Calculated properties

| compound | symmetry | system | theory | result |
|---|---|---|---|---|
| Mg3PdGa | No. 59 | - | DFT-r2SCAN | energy above hull (E_hull) 27 meV/atom; crystal binding energy relative to isolated atoms 2.81 eV atom⁻¹; density of states at the Fermi level 0.33 per eV per atom; Sommerfeld constant without mass enhancement 3.90 mJ/(mol K²); ρ 4.42 g/cm^3 |
| TaRu3(0001) slab | No. 194 | thickness t = 4.3 Å | PBEsol+DMFT | Sommerfeld coefficient γ 14.148 mJ/(mol K²) |
| Ag2AsSe3 | Imm2 | - | r²SCAN+rVV10 | energy above hull (E_hull) 54 meV/atom; crystal binding energy relative to isolated atoms 2.99 eV atom⁻¹; density of states at the Fermi level 0.48 per eV per atom; Sommerfeld constant without mass enhancement 6.72 mJ/(mol K²); ρ 5.80 g/cm^3 |
| Ag2MoTe4 | P-42m | - | PBEsol+DMFT | Sommerfeld coefficient γ 0.896 mJ/(mol K²) |